[r2SCAN meta-GGA] Hf3ReOs2N [Fd-3m]: K0 = 264 GPa
[r2SCAN+U] CaTiF₅ [C2/c]: K0 = 78 GPa
[r2SCAN meta-GGA] Sc₃Zr₂Cu₃ [Immm]: K0 = 93 GPa
[r2SCAN meta-GGA] KNd2CuS4 [Cmcm]: K0 = 52 GPa
[r2SCAN meta-GGA] ordered ZnSn₀.₅Ge₀.₅N₂ [I4̄]: K0 = 168 GPa
[SG4] TlNa2Bi [Pmmn]: K0 = 24 GPa
[DFT (PBEsol)] Rb₅CuSb₂ [R3̄m]: K0 = 15 GPa
[r2SCAN meta-GGA] MnIn₄SnS₈ [R3m]: K0 = 60 GPa